Computed values

With vdW-DF2, we obtain for Ti3O5(OH)2 (C2/m) a cell volume V of 594.7 Å³, a number of formula units Z of 4 and a volume per atom of 12.39 Å³.

With HSE12s, we obtain for FeCo2Sb (I4/mmm) (remark: doubtful: the cell isn't fully relaxed) a unit cell volume (8 atoms) of 114.8 Å³.

With r²SCAN, we obtain for ZrSn2 (Fddd) a cell volume (Z = 8) of 547.2 Å³.

Calculations on RbGeO6I (P312) with PBE0 yield a cell volume V of 140.9 Å³, a number of formula units Z of 1 and a volume per atom of 15.65 Å³.

Calculations on Sr3Ga3Ge2 (Cmcm) with r²SCAN yield a unit cell volume (32 atoms) of 841.3 Å³.

With PET-MAD-S 1.6 (machine-learned potential), we obtain for MgCu3S2Se2 (P3m1) a unit cell volume (Z = 1) of 159.4 Å³ and a volume per atom of 19.92 Å³.

With r2SCAN+U, we obtain for LaMgFe2O6 (P1) a unit-cell volume (Z = 2) of 221.8 Å³ and a volume per atom of 11.09 Å³.

With MACE-MPA-0 (machine-learned potential), we obtain for CdInGaS4 (P222) a volume of the conventional unit cell (7 atoms) of 177.2 Å³ and a volume per atom of 25.32 Å³.